{"formula": "LaIrPdSi2", "sg": "I-4m2, no. 119", "xc": "r²SCAN", "unsigned quadrupole coupling constant (QCC) of Pd [MHz]": 28.2, "highest nuclear quadrupole resonance frequency of palladium [MHz]": 8.46, "Si quadrupolar asymmetry parameter ηQ": 0.98}
{"formula": "BaPtZn2", "sg": "R3m, no. 160", "xc": "r²SCAN", "optical absorption per unit volume of a small spherical particle in water between 400 and 700 nm [μm²/μm³]": 29, "optical absorption per unit volume of a small spherical particle in water between 700 and 1350 nm [μm²/μm³]": 7.2}
{"formula": "C18H12O4S4", "sg": "P-1, no. 2", "xc": "r²SCAN+rVV10", "energy above the convex hull [meV per atom]": 232, "cohesive energy [eV atom⁻¹]": 5.15, "ρ_calc [g cm⁻³]": 1.73}
{"formula": "VTaSiC3", "sg": "P3m1, no. 156", "xc": "PBEsol+SOC", "electronic density of states near the Fermi level (within about 0.2 eV) [states/eV per atom]": 0.475}